DFT results

LDA predicts that a two-dimensional (2D) nanosheet of Se4 Sn1 Zr1 (Cmc2_1, #36) (1-layer slab) has a calculated band gap of 0.9 eV. r2SCAN predicts that Ag2 Al1 In1 O4 (P312, #149) has a calculated band gap of 1.3 eV. r2SCAN gives Ra3HgTa2O9 (P-3m1) a calculated band gap of 3.6 eV. r2SCAN gives C6H8N2 (P2_1/c, #14) (at 3 GPa) a calculated band gap of 2.5 eV.